Formula & Symmetry & System & Functional & Remark & Result \\
\hline
C6H9CdCl2N3S & No. 2 & - & r²SCAN+rVV10 & - & E above hull 221 meV per atom; cohesive energy (E_coh) 4.29 eV atom⁻¹; mass per unit volume 2.17 g cm⁻³ \\
Ba13Nb14O42 & No. 2 & - & r2SCAN & - & Ba 5d contribution to N(EF) in states per eV per Ba atom 0.042; Nb 4d contribution to N(EF) in states per eV per Nb atom 0.95; O 2p contribution to N(EF) in states per eV per O atom 0.050 \\
CaPd2Ge & No. 62 & - & r2SCAN & - & interband contribution to ε2 at 3 eV 10; interband contribution to ε2 at 5 eV 5.0 \\
I4/mmm Ca2ZnN2(001) on P42/nmc ZrO2(001) & - & - & r²SCAN+rVV10 with HSE06 band edges & - & barrier height for holes going from Ca2ZnN2 to ZrO2 4.80 eV; barrier height for electrons going from ZrO2 to Ca2ZnN2 0.71 eV \\
In2SiF6 & Fm-3m & - & r²SCAN + SOC & - & VB spin splitting 0.00 meV; coefficient α of the SOC-induced valence-band spin splitting 0.00 eV Å; conduction band spin-splitting energy 0.00 meV; CB spin-splitting coefficient α 0.00 eV Å \\
BaIn2Ga & No. 38 & - & r2SCAN & - & mean atoms-in-molecules (AIM) charge on Ba 1.16 e; mean atoms-in-molecules (AIM) charge on In -0.35 e; mean atoms-in-molecules (AIM) charge on Ga -0.45 e \\
Ag2HgGeS2Te2 & No. 42 & - & SOGGA & - & electronic DOS in a window of about ±0.2 eV centered on the Fermi energy 0.091 states/eV per atom \\
BaWO3F2 & No. 6 & - & r2SCAN & - & static dielectric constant 15.8 \\
SrMgZn5 & No. 119 & - & OFR2 & doubtful: it includes the strain energy of another functional's geometry & formation energy -0.16 eV atom⁻¹ \\
Zr2Nb3C4O & No. 166 & - & r2SCAN & - & Allen-Dynes logarithmic average frequency ωln calculated with the r2SCAN functional 25.1 meV; London magnetic penetration depth of the defect-free crystal from r2SCAN 51 nm; coherence length ξ of the defect-free superconductor calculated with the r2SCAN functional 24 nm; relative spread of the superconducting gap Δk across the Fermi surface in r2SCAN 27 %; λep⟨(ħω)²⟩ with the r²SCAN functional 1282 meV² \\
Li3Nb7O19 & No. 176 & - & r2SCAN & - & energy separation ΔE to the next valence band 0.00 eV \\
Cr6Co3NiSi2C2 & R-3m & double counting: fixed, bands: r2scan, kelvin: 600 & r²SCAN+DMFT at 600 K with a fixed double counting, paramagnetic & - & DMFT spectral gap in the paramagnetic state 0.0 eV \\
MgTiPd6 & No. 123 & - & r2SCAN & - & modulus of the titanium nuclear quadrupole coupling e²Qq/h 2.54 MHz; highest NQR transition frequency for Ti 0.543 MHz \\
film of tetragonal BaTiO3(100) on hexagonal MoS2(0001) & - & - & r²SCAN+rVV10 & - & work of separation 0.51 J/m^2; closest atomic contact across the interface 2.86 Å \\
CuPtTe4 & P2/m & - & r²SCAN+rVV10 & - & real part of the dielectric function at 633 nm -16; imaginary part of the relative permittivity at 633 nm 23 \\
L10 VRh & - & +2.25% [110]/[001] shear strain & CHGNet 0.3.0 (machine-learned potential) & doubtful: it relaxed to a cell whose proportions differ from the given one's by over 8% & strain energy 0.937 meV per atom; shearing stress (τ) 0.921 GPa \\